Calculated properties

* BaNdAgTe2Se (Cmcm, orthorhombic): r2SCAN+rVV10 cell volume (24 atoms) 746.2 Å³, volume per atom 31.09 Å³
* ZrNH (P4_222, tetragonal): PBEsol cell volume (12 atoms) 129.9 Å³
* lithium oxide (Fm-3m, cubic): r2SCAN cell volume (12 atoms) 94.66 Å³
* NaSc2PS2 (R-3m, rhombohedral): r2SCAN+rVV10 cell volume (hexagonal axes) 354.8 Å³, number of formula units Z 3
* KVF4 (Pna2_1, orthorhombic): r2SCAN+U cell volume 721.9 Å³, number of atoms in the cell 48, volume per atom 15.04 Å³
* Zr2CoSi2 (C2/m, monoclinic): PBEsol cell volume 312.1 Å³, number of atoms in the cell 20, volume per atom 15.61 Å³
* antimony sulfobromide (P3m1, trigonal): PET-OMat-S+D3(BJ) (machine-learned potential) cell volume (Z = 1) 83.88 Å³
* Na5FeO3 (Cm, monoclinic): r2SCAN cell volume (18 atoms) 312.5 Å³, volume per atom 17.36 Å³
* SiC (P42/mnm): rSCAN cell volume (8 atoms) 85.55 Å³
* FeAu7 (Fm-3m, cubic): PBEsol (remark: not the ground state) cell volume 530.1 Å³, number of atoms in the cell 32
* SrPdGa2 (R-3m): PBEsol cell volume (hexagonal axes) 264.7 Å³, number of formula units Z 3, volume per atom 22.06 Å³
* ordered Sn0.5Si0.5O2 (P-3m1, trigonal): rigid-ion Morse (force field) cell volume 267.4 Å³, number of atoms in the cell 12
* Au7Li (I4/mmm, tetragonal): HSE06 cell volume 272.3 Å³, number of atoms in the cell 16, volume per atom 17.02 Å³
* ZrWC (P3m1, trigonal): PBE cell volume 43.51 Å³, number of atoms in the cell 3
* NaTl2Bi (F-43m): r2SCAN cell volume 485.6 Å³, number of atoms in the cell 16
* Ba2Mg4Te5S (C2, monoclinic): PET-OMat-S (machine-learned potential) cell volume 770.8 Å³, number of formula units Z 2
* LiPN2 (I-42d): r2SCAN cell volume 148.6 Å³, number of atoms in the cell 16, volume per atom 9.290 Å³
* Mg2LaSi2 (P4/mmm, tetragonal): HSE06 cell volume 107.7 Å³, number of formula units Z 1
* LiV4N5 (C2/m, monoclinic): PBEsol cell volume (Z = 2) 165.2 Å³, volume per atom 8.260 Å³
* CuZn2Al6 (P-62m): HSE06 cell volume 141.1 Å³, number of formula units Z 1
* TiNbO4 (Cmmm, orthorhombic): WC cell volume (Z = 2) 132.6 Å³, volume per atom 11.05 Å³
* CsLaP4O12 (P21): r2SCAN+D3 cell volume (Z = 2) 585.7 Å³
* Ca3Ag3As2P (P3, trigonal): PBEsol cell volume 362.6 Å³, number of formula units Z 2
* Li3SbTe4 (Pm-3m, cubic): PET-OMat-S (machine-learned potential) cell volume (Z = 1) 213.8 Å³
* Pa2W2O11 (Cmm2, orthorhombic): r2SCAN cell volume (Z = 2) 699.6 Å³
* ZrNi4P2 (P4_2/mnm, tetragonal): r2SCAN+rVV10 cell volume (14 atoms) 167.2 Å³
* Ga2AsN (P-4m2, tetragonal): r2SCAN cell volume (Z = 1) 65.98 Å³
* PtPoBr2 (P2_1/m, monoclinic): r2SCAN+rVV10 cell volume 214.5 Å³, number of formula units Z 2
* AlRhSe3 (Pna2_1, orthorhombic): r2SCAN cell volume 383.0 Å³, number of atoms in the cell 20
* rock-salt strontium sulfide (Fm-3m, cubic): PBE cell volume 222.7 Å³, number of formula units Z 4
* Mg2TaO3 (C2/m, monoclinic): HSE06 cell volume 118.4 Å³, number of formula units Z 2
* Ni2CuAl (P4/mmm, tetragonal): r2SCAN cell volume (4 atoms) 44.86 Å³